Crystal; Symmetry; Method; Result
SrAl12; I4/mmm; r²SCAN; "unit cell volume 468.3 Å³; number of atoms in the cell 26; volume per atom 18.01 Å³"
PbVF6; R-3m, #166; HSE06; "unit-cell volume (hexagonal axes) 319.6 Å³; number of formula units Z 3"
SrNiRuB2; P4/nmm, #129; r²SCAN; "unit cell volume 155.1 Å³; number of formula units Z 2; volume per atom 15.51 Å³"
La2MnAlO6; I4/m, #87; PBE; "cell volume 233.8 Å³; number of atoms in the cell 20; volume per atom 11.69 Å³"
PrH2; Fm-3m; LAK; unit cell volume (Z = 4) 178.0 Å³
Ta2MnFe3; P6_3/mmc, #194; r²SCAN; "unit cell volume 161.6 Å³; number of atoms in the cell 12; volume per atom 13.47 Å³"
Al3B2As4Sb; R3m; r²SCAN; unit cell volume (hexagonal axes, Z = 3) 611.1 Å³
yttrium orthovanadate (YVO4); I4_1/amd, #141; r²SCAN; volume of the conventional unit cell (Z = 4) 319.7 Å³
B2 cesium hydride; -; PET-MAD-S 1.6+D3(BJ) (machine-learned potential); "unit-cell volume 54.36 Å³; number of formula units Z 1"
C15 ZrV2; Fd-3m, #227; r²SCAN; "conventional cell volume 394.8 Å³; number of atoms in the cell 24; volume per atom 16.45 Å³"
Pt2In2Te5; P3m1; r2SCAN+rVV10; "unit-cell volume (Z = 3) 749.2 Å³; volume per atom 27.75 Å³"
Ru2Rh; P-3m1, #164; PBEsol; "cell volume V 80.29 Å³; number of atoms in the cell 6"
Ba4Be4Si19; P4_2mc, #105; r²SCAN; "unit cell volume 1075 Å³; number of formula units Z 2"
Ag2FeCuAs2O8; P-4, #81; r²SCAN; unit cell volume (Z = 1) 196.1 Å³
KNaMoO2F4; P4/nmm, #129; HSE06; unit cell volume (Z = 2) 301.8 Å³
Zr2Co3Sn2; P-4m2, #115; r²SCAN; volume of the conventional unit cell (7 atoms) 119.1 Å³
LuY2O4Cl; P4/mmm, #123; PBE; "unit cell volume 133.6 Å³; number of atoms in the cell 8"
Ta11W; Cmmm; EAM (force field); "unit cell volume 426.9 Å³; number of formula units Z 2"
V2Mo3; Fmmm, #69; PBEsol; "unit cell volume 285.6 Å³; number of atoms in the cell 20"
UNpO4; R-3m, #166; r2SCAN+U; "conventional cell volume (hexagonal axes) 243.4 Å³; number of atoms in the cell 18"
L12 YPt3; Pm-3m, #221; r²SCAN; cell volume (Z = 1) 68.86 Å³
Ca3SiO; Imma, #74; PET-OMAD-S (machine-learned potential); "volume of the unit cell 404.5 Å³; number of atoms in the cell 20; volume per atom 20.22 Å³"
CdMgZn2Se4; P-42m; PET-OMat-S (machine-learned potential); "unit cell volume 207.4 Å³; number of formula units Z 1"
LiPbAs; P4/nmm; PBEsol; "cell volume V (Z = 2) 128.6 Å³; volume per atom 21.43 Å³"